1. VPtSSe3 (P3m1): rVV10 electronic density of states near the Fermi level (within about 0.2 eV) 0.534 states/eV per atom, near-EF spin polarization 76.17 %, largest local magnetic moment (spin contribution) 1.371 μ_B
2. Mg-Cu compound Mg5Cu, (10-10) thin film, t_film ≈ 9 Å, surface ∥ parent {11-20}_hex: r2SCAN electronic density of states near the Fermi level (within about 0.2 eV) 0.386 states/eV per atom
3. MnSeTe, sheet: PBEsol electronic density of states near the Fermi level (within about 0.2 eV) 0.547 states/eV per atom, near-EF spin polarization 8.07 %, largest local magnetic moment (spin contribution) 2.997 μ_B
4. Pt7Al (Fm-3m): r2SCAN+rVV10 (remark: doubtful) electronic density of states near the Fermi level (within about 0.2 eV) 1.041 states/eV per atom
5. Ru-Zn-Sn compound Ru4Zn3Sn (I4/mmm, tetragonal): r2SCAN+rVV10 electronic density of states near the Fermi level (within about 0.2 eV) 1.328 states/eV per atom
6. Nb-V-W compound NbVW (P-3m1, trigonal), +1.8% shear, axes [0001] and [1-100]: PBEsol electronic density of states near the Fermi level (within about 0.2 eV) 1.082 states/eV per atom, strain energy 0.887 meV atom⁻¹, shear stress 1.113 GPa
7. YWO4 (yttrium tungsten oxide) (Cmmm, orthorhombic): HSE06 electronic density of states near the Fermi level (within about 0.2 eV) 0.348 states/eV per atom
8. Hg-Sn-Bi compound HgSnBi (I4mm, tetragonal): mBEEF (remark: doubtful: it relaxed to a cell whose proportions differ from the given one's by over 8%) electronic density of states near the Fermi level (within about 0.2 eV) 0.488 states/eV per atom, Fermi-surface average of vF 9.979 10⁵ m/s
9. LaPdAs2 (R-3m): PBEsol electronic density of states near the Fermi level (within about 0.2 eV) 0.629 states/eV per atom, Fermi-surface average of vF 3.483 10⁵ m/s, Voigt–Reuss–Hill shear modulus 28.41 GPa, aggregate Young's modulus Y (VRH) 77.76 GPa, stiffness matrix element C11 160.3 GPa, stiffness matrix element C12 78.57 GPa
10. Ti3In (I4/mmm), +1% uniaxial strain along [001]: PBEsol electronic density of states near the Fermi level (within about 0.2 eV) 0.953 states/eV per atom, Fermi-surface average of vF 2.419 10⁵ m/s, strain energy 0.746 meV atom⁻¹, stress along the uniaxial loading direction (positive for tension) 1.271 GPa
11. La2ZnGa (Pmm2): BLYP electronic density of states near the Fermi level (within about 0.2 eV) 0.871 states/eV per atom, Fermi-surface average of vF 2.592 10⁵ m/s
12. Ru-Pt-Ni-Al compound RuPtNiAl3 (P4mm, tetragonal), (110)-oriented surface, 8.6-Å-thick slab: PBEsol electronic density of states near the Fermi level (within about 0.2 eV) 0.318 states/eV per atom
13. Nb-Cu compound Nb5Cu (P4/mmm, tetragonal), (110)-oriented surface, 7.0-Å-thick slab: GAM electronic density of states near the Fermi level (within about 0.2 eV) 1.277 states/eV per atom
14. α-NbPd3: TPSS electronic density of states near the Fermi level (within about 0.2 eV) 0.473 states/eV per atom, Fermi-surface average of vF 4.539 10⁵ m/s
15. CoNiAl2 (P4/mmm), on the lattice of CoNiZn2: r2SCAN+rVV10 electronic density of states near the Fermi level (within about 0.2 eV) 0.299 states/eV per atom, Fermi-surface average of vF 6.264 10⁵ m/s
16. Ag-Cu compound AgCu (P4/mmm, tetragonal), [100] axis strained uniaxially by +2%: HSE06 electronic density of states near the Fermi level (within about 0.2 eV) 0.226 states/eV per atom, Fermi-surface average of vF 15.41 10⁵ m/s